{"formula": "PdTe6Cl2", "sg": "P21/c", "xc": "r2SCAN+rVV10", "cell volume V [Å³]": 583.0, "number of atoms in the cell": 18}
{"formula": "TiPtS4", "sg": "I41md", "xc": "PBEsol", "cell volume V [Å³]": 446.4, "number of formula units Z": 4, "volume per atom [Å³]": 18.60}
{"formula": "B3N2Sb", "sg": "#156", "xc": "BEEF-vdW", "cell volume V [Å³]": 62.25, "number of atoms in the cell": 6, "volume per atom [Å³]": 10.37}
{"formula": "Sc2PtGa", "sg": "#123", "xc": "MS-B86bl", "cell volume V (Z = 1) [Å³]": 73.89}
{"formula": "LaPtSi3", "sg": "#42", "xc": "SOGGA", "cell volume V [Å³]": 355.1, "number of formula units Z": 4}
{"formula": "Ac2FeAlO6", "sg": "#123", "xc": "r2SCAN+U", "cell volume V [Å³]": 241.6, "number of atoms in the cell": 20}
{"formula": "K2CaHfSe4", "sg": "#10", "xc": "r2SCAN+rVV10", "cell volume V [Å³]": 218.2, "number of formula units Z": 1}
{"formula": "HfZrCN", "sg": "#156", "xc": "vdW-DF-cx", "cell volume V (4 atoms) [Å³]": 48.96, "volume per atom [Å³]": 12.24}
{"formula": "YVGe3", "sg": "P63/mmc", "xc": "PBE", "cell volume V (Z = 2) [Å³]": 185.0, "volume per atom [Å³]": 18.50}
{"formula": "UTi6P", "sg": "#200", "xc": "r2SCAN", "cell volume V [Å³]": 128.7, "number of formula units Z": 1}
{"formula": "ordered LaMg1.5Cd2.5", "sg": "#38", "xc": "PET-MAD-S 1.6 (machine-learned potential)", "cell volume V (20 atoms) [Å³]": 505.9, "volume per atom [Å³]": 25.29}
{"formula": "Tl2Cu3Pd3O8", "sg": "#15", "xc": "HSE06+D3", "cell volume V [Å³]": 823.7, "number of formula units Z": 4}
{"formula": "PbSnSSe", "sg": "#8", "xc": "LDA", "cell volume V (16 atoms) [Å³]": 398.4, "volume per atom [Å³]": 24.90}
{"formula": "MgAs2O6", "sg": "#162", "xc": "SevenNet-l3i5 (machine-learned potential)", "cell volume V [Å³]": 94.23, "number of atoms in the cell": 9, "volume per atom [Å³]": 10.47}
{"formula": "CaPAsO6", "sg": "P312", "xc": "HSE06", "cell volume V (Z = 1) [Å³]": 96.82}
{"formula": "SrNaIn2", "sg": "#225", "xc": "PBE", "cell volume V [Å³]": 489.7, "number of atoms in the cell": 16, "volume per atom [Å³]": 30.61}
{"formula": "Li3TlTiSe4", "sg": "#62", "xc": "r2SCAN+rVV10", "cell volume V [Å³]": 925.6, "number of formula units Z": 4}
{"formula": "GaMoO3", "sg": "#148", "xc": "r2SCAN+U+rVV10", "cell volume V (hexagonal axes) [Å³]": 322.2, "number of formula units Z": 6}
{"formula": "monoclinic zirconia", "sg": "#14", "xc": "r2SCAN", "cell volume V [Å³]": 141.8, "number of atoms in the cell": 12}
{"formula": "AgNiCoO4", "sg": "#33", "xc": "HSEsol", "cell volume V (Z = 4) [Å³]": 320.0}
{"formula": "ordered In0.5Al0.5N", "sg": "#166", "xc": "SCAN", "cell volume V (hexagonal axes, 12 atoms) [Å³]": 124.6, "volume per atom [Å³]": 10.38}
{"formula": "lithium thiogallate (LiGaS2)", "sg": "#43", "xc": "PET-OMat-S+D3(BJ) (machine-learned potential)", "cell volume V [Å³]": 623.4, "number of formula units Z": 8}
{"formula": "Mg3PbF8", "sg": "#65", "xc": "PET-MAD-S 1.6 (machine-learned potential)", "cell volume V [Å³]": 281.0, "number of formula units Z": 2, "volume per atom [Å³]": 11.71}
{"formula": "MnNiAs", "sg": "#62", "xc": "r2SCAN", "cell volume V [Å³]": 166.3, "number of formula units Z": 4, "volume per atom [Å³]": 13.86}